Computed values

1. rhombohedral MnFe2TiO6 in R3: r²SCAN+U atomic volume 10.5 Å³/atom
2. trigonal HgAsO3 in P-31m: vdW-DF3-opt2 atomic volume 16.0 Å³/atom